Simulation summary

| Formula | Space group | Functional | Result |
|---|---|---|---|
| CsMn4O8 | C2/m | r2SCAN+U | first-neighbor distance r(Mn–O) 1.88 Å; first-neighbor distance r(Cs–O) 3.08 Å |
| BaHf(AsO4)2 | C2/m | r2SCAN meta-GGA | first-neighbor distance r(As–O) 1.66 Å; first-neighbor distance r(Hf–O) 2.03 Å; first-neighbor distance r(Ba–O) 2.79 Å |
| Sr2PdZn3 | Pmm2 | r2SCAN meta-GGA | first-neighbor distance r(Pd–Zn) 2.54 Å; Zn–Zn nearest-neighbor distance 2.55 Å; first-neighbor distance r(Sr–Pd) 3.29 Å; first-neighbor distance r(Sr–Zn) 3.30 Å |
| Rh5CuZn4 | P4/mmm | r2SCAN meta-GGA | first-neighbor distance r(Rh–Cu) 2.56 Å; first-neighbor distance r(Rh–Zn) 2.58 Å |
| Y6MnSn2S14 | P3 | r2SCAN meta-GGA | first-neighbor distance r(Sn–S) 2.37 Å; first-neighbor distance r(Mn–S) 2.52 Å; first-neighbor distance r(Y–S) 2.71 Å |
| LaGd3O4Cl4 | Amm2 | r2SCAN meta-GGA | first-neighbor distance r(Gd–O) 2.26 Å; first-neighbor distance r(La–O) 2.36 Å; first-neighbor distance r(La–Cl) 3.10 Å; first-neighbor distance r(Gd–Cl) 3.11 Å |
| CaAuZn5 | Pnma | r2SCAN meta-GGA | Zn–Zn nearest-neighbor distance 2.48 Å; first-neighbor distance r(Au–Zn) 2.62 Å; first-neighbor distance r(Ca–Zn) 2.98 Å |
| Ca3CrN4 | Pmn2_1 | r2SCAN meta-GGA | first-neighbor distance r(Cr–N) 1.69 Å; first-neighbor distance r(Ca–N) 2.20 Å |
| Na2RuH6 | Cmcm | r2SCAN meta-GGA | first-neighbor distance r(Ru–H) 1.65 Å; first-neighbor distance r(Na–H) 2.26 Å |
| Rh5GaSn2 | Pbam | r2SCAN meta-GGA | first-neighbor distance r(Rh–Ga) 2.53 Å; first-neighbor distance r(Rh–Sn) 2.64 Å |
| NpBr2Cl2 | Cmmm | r2SCAN+rVV10 | first-neighbor distance r(Np–Br) 2.66 Å; first-neighbor distance r(Np–Cl) 2.70 Å |
| Li(O2)4 | R-3m | r2SCAN meta-GGA | O–O nearest-neighbor distance 1.20 Å; first-neighbor distance r(Li–O) 2.10 Å |
| Ni6Ga8Si | R-3 | r2SCAN meta-GGA | first-neighbor distance r(Ni–Si) 2.34 Å; first-neighbor distance r(Ni–Ga) 2.43 Å |
| Dy2Y2BICl4 | C2/m | r2SCAN+rVV10 | first-neighbor distance r(Y–B) 2.47 Å; first-neighbor distance r(Dy–B) 2.56 Å; first-neighbor distance r(Y–Cl) 2.72 Å; first-neighbor distance r(Dy–I) 3.18 Å |
| Ca2YIn2 | P4/mbm | r2SCAN meta-GGA | In–In nearest-neighbor distance 3.13 Å; first-neighbor distance r(Ca–In) 3.21 Å; first-neighbor distance r(Y–In) 3.39 Å |
| Zn3Fe2Al4O12 | C2/m | r2SCAN+U | first-neighbor distance r(Al–O) 1.91 Å; first-neighbor distance r(Zn–O) 1.95 Å; first-neighbor distance r(Fe–O) 2.01 Å |
| Nb13Ru3 | Amm2 | r2SCAN meta-GGA | first-neighbor distance r(Nb–Ru) 2.69 Å |
| Sc3PdAl3Sn2 | P-62m | r2SCAN meta-GGA | first-neighbor distance r(Pd–Al) 2.62 Å; first-neighbor distance r(Al–Sn) 2.77 Å; first-neighbor distance r(Sc–Pd) 2.80 Å |
| Ta6Rh5Ir | Immm | r2SCAN meta-GGA | first-neighbor distance r(Ta–Ir) 2.78 Å; first-neighbor distance r(Ta–Rh) 2.78 Å |
| BaMgPt2In | I-4m2 | r2SCAN meta-GGA | Pt–Pt nearest-neighbor distance 2.72 Å; first-neighbor distance r(Mg–Pt) 2.75 Å; first-neighbor distance r(Pt–In) 2.75 Å; first-neighbor distance r(Ba–Pt) 3.41 Å |
| Gd2PtAl4Ge2 | I4/mmm | r2SCAN meta-GGA | first-neighbor distance r(Pt–Al) 2.52 Å; first-neighbor distance r(Al–Ge) 2.77 Å; first-neighbor distance r(Gd–Ge) 2.98 Å |
| RbGeBr2Cl | P4/mmm | r2SCAN+rVV10 | first-neighbor distance r(Ge–Cl) 2.59 Å; first-neighbor distance r(Ge–Br) 2.73 Å; first-neighbor distance r(Rb–Br) 3.76 Å |
| La2Si2O7 | C2/m | r2SCAN meta-GGA | first-neighbor distance r(Si–O) 1.62 Å; first-neighbor distance r(La–O) 2.41 Å |
| OsI2F6 | P-1 | r2SCAN+rVV10 | first-neighbor distance r(Os–F) 1.87 Å; I–I nearest-neighbor distance 2.60 Å |
| CsHBrCl | Ima2 | r2SCAN+rVV10 | first-neighbor distance r(H–Cl) 1.44 Å; first-neighbor distance r(H–Br) 1.85 Å; first-neighbor distance r(Cs–Cl) 3.58 Å |
| Rb4Zr3Te16 | C2/c | r2SCAN+rVV10 | Te–Te nearest-neighbor distance 2.78 Å; first-neighbor distance r(Zr–Te) 2.91 Å; first-neighbor distance r(Rb–Te) 3.61 Å |
| MgCoIrAl | F-43m | r2SCAN meta-GGA | first-neighbor distance r(Co–Al) 2.60 Å; first-neighbor distance r(Mg–Co) 2.60 Å; first-neighbor distance r(Mg–Ir) 2.60 Å |
| LaTe3 | Cmcm | r2SCAN+rVV10 | Te–Te nearest-neighbor distance 3.12 Å; first-neighbor distance r(La–Te) 3.25 Å |
| Mg5Pd6In | Immm | r2SCAN meta-GGA | first-neighbor distance r(Mg–Pd) 2.73 Å; first-neighbor distance r(Pd–In) 2.77 Å |
| LaZn3Al | Cmme | r2SCAN meta-GGA | Zn–Zn nearest-neighbor distance 2.50 Å; first-neighbor distance r(Zn–Al) 2.59 Å; first-neighbor distance r(La–Zn) 3.24 Å |
| TlSrInF6 | Imma | r2SCAN meta-GGA | first-neighbor distance r(In–F) 2.05 Å; first-neighbor distance r(Sr–F) 2.38 Å; first-neighbor distance r(Tl–F) 2.81 Å |
| UHg2 | P6/mmm | r2SCAN meta-GGA | Hg–Hg nearest-neighbor distance 2.94 Å; U–U nearest-neighbor distance 3.20 Å |